rhombohedral B<sub>7</sub>P<sub>2</sub>As<sub>3</sub>Sb<sub>2</sub> (space group #160) by r2SCAN meta-GGA => mean electron effective mass 0.32 electron masses